First-principles data

r2SCAN gives monoclinic La2SiO5 (at 300 K) a frequency below which heat is carried (50%) of 45 cm-1 and a frequency below which heat is carried (90%) of 241 cm-1.

r2SCAN predicts that BaZrWO6 (P-31c) (at 300 K) has a frequency below which heat is carried (50%) of 49 cm-1 and a frequency below which heat is carried (90%) of 172 cm-1.